With r²SCAN, we obtain for F7PbTa (#11) a volume of the conventional unit cell (Z = 2) of 243.0 Å³.
Calculations on YHf2Rh3 (P4/mmm) with PET-OMat-S (machine-learned potential) yield a volume of the conventional unit cell (6 atoms) of 111.0 Å³ and a volume per atom of 18.51 Å³.
Calculations on Pt4S7Se3Sn (#156) with GFN1-xTB (tight binding) (remark: doubtful: it relaxed to a cell whose proportions differ from the given one's by over 8%) yield a volume of the conventional unit cell of 256.8 Å³ and a number of formula units Z of 1.
With r²SCAN, we obtain for BaFeTe3 (#2) a volume of the conventional unit cell (10 atoms) of 360.9 Å³.
With PET-OMat-S (machine-learned potential), we obtain for Sc2CoIn (P4/mmm) a volume of the conventional unit cell of 75.56 Å³, a number of atoms in the cell of 4 and a volume per atom of 18.89 Å³.
With r²SCAN, we obtain for Ag2O3Pd (#161) a volume of the conventional unit cell (hexagonal axes, Z = 12) of 961.9 Å³.
Calculations on AsLaO3 (#160) with LDA yield a volume of the conventional unit cell (hexagonal axes) of 283.2 Å³ and a number of atoms in the cell of 15.
With LDA, we obtain for Ni4GeSi3 (R3) a volume of the conventional unit cell (hexagonal axes, 24 atoms) of 271.1 Å³ and a volume per atom of 11.29 Å³.
With r2SCAN+rVV10, we obtain for La4MgOP4 (#215) a volume of the conventional unit cell (10 atoms) of 244.8 Å³.
With r²SCAN, we obtain for Ni3RuSc4 (#123) a volume of the conventional unit cell (Z = 1) of 126.2 Å³ and a volume per atom of 15.78 Å³.
Calculations on Al2BaS2Se2 (#66) with PBEsol yield a volume of the conventional unit cell (28 atoms) of 741.7 Å³.
Calculations on Cd3Zn3SeTe5 (P3m1) with Stillinger-Weber (force field) yield a volume of the conventional unit cell of 359.9 Å³, a number of formula units Z of 1 and a volume per atom of 29.99 Å³.
Calculations on Ag4SnSr (#216) with PET-OMAD-S (machine-learned potential) yield a volume of the conventional unit cell of 496.7 Å³ and a number of atoms in the cell of 24.
With rVV10, we obtain for S2Se4W2Zr (#164) a volume of the conventional unit cell (Z = 1) of 195.3 Å³ and a volume per atom of 21.70 Å³.
With r²SCAN, we obtain for YNi2C2 (Cmcm) a volume of the conventional unit cell (20 atoms) of 224.6 Å³.
With MS0, we obtain for Ni9ZnSb2 (P4/mmm) (remark: doubtful) a volume of the conventional unit cell of 142.0 Å³ and a number of formula units Z of 1.